Simulation summary

C1 Ge1 Nb3(1 3 0) (space group Cmcm) by r2SCAN (remark: on (130), next to Nb) -> barrier to splitting adsorbed NH3 in r2SCAN 0.98 eV, energy of NH3's fragments side by side in r2SCAN -1.45 eV, transition-state energy for splitting NH3 in r2SCAN -0.089 eV